Computed values

Crystal	Space group	Theory	Remark	Result
LuAgZnS3	R3m	r²SCAN	-	cell volume (hexagonal axes, 36 atoms) 803.2 Å³
MgTaN2	P63/mmc	r²SCAN	-	cell volume (8 atoms) 82.64 Å³
Cu2Tl2SSe3	C2	LDA	-	cell volume (16 atoms) 376.6 Å³
KNaCdSe2	I-4m2	r²SCAN	-	cell volume (10 atoms) 283.5 Å³; volume per atom 28.35 Å³
Ti6MnRu5	Immm	r²SCAN	-	cell volume (24 atoms) 340.6 Å³
Sc6Zn2Al	Immm	r²SCAN	-	cell volume 769.3 Å³; number of atoms in the cell 36; volume per atom 21.37 Å³
TaTeCl	P31m	r2SCAN+rVV10	-	cell volume 229.0 Å³; number of formula units Z 3
cubic GeTe	-	GGA-PBEsol	-	cell volume (8 atoms) 204.6 Å³; volume per atom 25.57 Å³
Sm2MnIr2	C2/m	GGA-PBEsol	-	cell volume 401.2 Å³; number of atoms in the cell 20
CdB4Ge	Pmmm	r²SCAN	-	cell volume (Z = 1) 64.57 Å³
LaPd2Ge	Pnma	r²SCAN	-	cell volume (Z = 4) 318.1 Å³
ScPb2TaO6	I4/m	HSE06	-	cell volume (20 atoms) 266.8 Å³
KAgPtF6	P312	r²SCAN	-	cell volume (9 atoms) 158.7 Å³
V3Cr2B12	R-3m	r²SCAN	-	cell volume (hexagonal axes) 410.6 Å³; number of formula units Z 3
K2Li2NpS4	C2/m	r²SCAN	-	cell volume 419.2 Å³; number of formula units Z 2
Li2SrSiTe4	I-42m	HSE06+D3	-	cell volume 443.2 Å³; number of formula units Z 2
Ta3IrGa5	P-62m	GGA-PBEsol	-	cell volume (Z = 1) 140.1 Å³; volume per atom 15.56 Å³
cubic CsPbCl3	Pm-3m	GGA-PBEsol	-	cell volume (5 atoms) 177.8 Å³
Mo2As3	P21/m	GGA-PBEsol	-	cell volume 173.8 Å³; number of formula units Z 2; volume per atom 17.38 Å³
Y2SbTe2S	P-3m1	SevenNet-0 (machine-learned potential)	doubtful: it relaxed to a cell whose proportions differ from the given one's by over 8%	cell volume 165.1 Å³; number of formula units Z 1
Mg2CuAgAl2	C2/m	AM05	-	cell volume (Z = 2) 201.6 Å³
WMoSe4	P-6m2	rVV10	-	cell volume 128.1 Å³; number of formula units Z 1
Mg8Au2In3	Cmmm	r²SCAN	-	cell volume (26 atoms) 598.5 Å³
VSbF8	P-1	r2SCAN+rVV10	-	cell volume (Z = 4) 546.0 Å³; volume per atom 13.65 Å³